r2SCAN+rVV10 with HSE06 band edges gives a vacant Sr site in orthorhombic Sr3GeO (space group #62) (Wyckoff position 4c at (0.01, 0.25, 0.06), growth conditions giving the defect its lowest formation energy) (remark: From another starting structure this defect rearranged the whole cell, so a lower form exists, its energies are upper limits, and its levels may be wrong) a formation energy in the 0 charge state with the Fermi level at the valence band maximum of 1.70 eV, a formation energy in the -1 charge state with the Fermi level at the valence band maximum of 1.70 eV and a formation energy in the -2 charge state with the Fermi level at the valence band maximum of 1.72 eV.
r2SCAN with HSE06 band edges predicts that N on C's site in CaC2 (space group I4/mmm) (in the growth that favours it most) has a formation energy in the +1 charge state with the Fermi level at the valence band maximum of -2.52 eV and a formation energy in the 0 charge state with the Fermi level at the valence band maximum of 0.02 eV.
r2SCAN with HSE06 band edges predicts that S-site As in orthorhombic Bi4Cu4S9 (space group #62) (Wyckoff position 4c at (0.19, 0.25, 0.25), growth conditions giving the defect its lowest formation energy) has a formation energy in the -1 charge state with the Fermi level at the valence band maximum of 1.56 eV.
r2SCAN with HSE06 band edges predicts that interstitial O in triclinic GeAt4O12 (space group #2) (in equilibrium with the host's decomposition products) has a formation energy in the 0 charge state with the Fermi level at the valence band maximum of 1.67 eV, a formation energy in the -1 charge state with the Fermi level at the valence band maximum of 3.64 eV and a formation energy in the -2 charge state with the Fermi level at the valence band maximum of 4.97 eV.
r2SCAN+rVV10 with HSE06 band edges gives Sb-site Sn in monoclinic CsSbPo2 (space group #14) (under the most favorable growth conditions for the defect) (remark: further charges may be stable) a formation energy in the +1 charge state with the Fermi level at the valence band maximum of 0.12 eV, a formation energy in the 0 charge state with the Fermi level at the valence band maximum of 0.57 eV and a formation energy in the -1 charge state with the Fermi level at the valence band maximum of 0.91 eV.
r2SCAN with HSE06 band edges predicts that Mg-site Ni in tetragonal magnesium germanium nitride (space group #122) (in equilibrium with the host's decomposition products) has a formation energy in the +2 charge state with the Fermi level at the valence band maximum of 1.36 eV, a formation energy in the +1 charge state with the Fermi level at the valence band maximum of 1.40 eV, a formation energy in the 0 charge state with the Fermi level at the valence band maximum of 2.69 eV, a formation energy in the -1 charge state with the Fermi level at the valence band maximum of 6.07 eV and a formation energy in the -2 charge state with the Fermi level at the valence band maximum of 11.02 eV.
r2SCAN with HSE06 band edges gives a vacant O site in tetragonal Mg3ZnO4 (space group #123) (1d site at (0.5, 0.5, 0.5), at the chemical potential limit giving the lowest defect formation energy) a formation energy in the +2 charge state with the Fermi level at the valence band maximum of -2.60 eV, a formation energy in the +1 charge state with the Fermi level at the valence band maximum of -0.45 eV, a formation energy in the 0 charge state with the Fermi level at the valence band maximum of 2.00 eV, a formation energy in the -1 charge state with the Fermi level at the valence band maximum of 6.78 eV and a formation energy in the -2 charge state with the Fermi level at the valence band maximum of 11.72 eV.
r2SCAN with HSE06 band edges gives F-site S in rhombohedral ZnPdF6 (space group #148) (under the most favorable growth conditions for the defect) (remark: further charges may be stable) a formation energy in the +2 charge state with the Fermi level at the valence band maximum of 3.13 eV, a formation energy in the +1 charge state with the Fermi level at the valence band maximum of 4.46 eV, a formation energy in the 0 charge state with the Fermi level at the valence band maximum of 6.30 eV and a formation energy in the -1 charge state with the Fermi level at the valence band maximum of 10.18 eV.
r2SCAN+rVV10 with HSE06 band edges predicts that Mg on Hg's site in MgHgSe2 (space group P3m1) (in the growth that favours it most) has a formation energy in the +2 charge state with the Fermi level at the valence band maximum of 0.62 eV and a formation energy in the 0 charge state with the Fermi level at the valence band maximum of -0.07 eV.
r2SCAN with HSE06 band edges gives Ba-site La in trigonal BaGaSnH (space group #156) (in equilibrium with the host's decomposition products) a formation energy in the +1 charge state with the Fermi level at the valence band maximum of 0.21 eV and a formation energy in the 0 charge state with the Fermi level at the valence band maximum of 1.03 eV.
r2SCAN+rVV10 with HSE06 band edges predicts that Cu on Sb's site in chalcostibite CuSbS2 (space group Pnma) (in the growth that favours it most) (remark: further charges may be stable) has a formation energy in the -1 charge state with the Fermi level at the valence band maximum of 1.94 eV, a formation energy in the -2 charge state with the Fermi level at the valence band maximum of 2.14 eV and a formation energy in the -4 charge state with the Fermi level at the valence band maximum of 4.59 eV.
r2SCAN with HSE06 band edges gives a H interstitial in monoclinic aluminum selenide (space group #9) (under the most favorable growth conditions for the defect) a formation energy in the +1 charge state with the Fermi level at the valence band maximum of 0.26 eV and a formation energy in the -1 charge state with the Fermi level at the valence band maximum of 3.00 eV.